First-principles data

At the PBEsol level, LiEr6S8 [Fm-3m] shows an electrical resistivity of a square nanowire 8 nm wide at 300 K of 33.3 μΩ-cm.